compound & functional & remark & modulus of elasticity in tension [GPa] & average distance between bonded atoms [Å] & energy of formation [eV per atom] & p [GPa] \\
\hline
amorphous Si61C39 at 2.637 g/cm³ & r2SCAN+rVV10 & a learned potential made the glass & 217 & 2.031 & 0.227 & -6.0 \\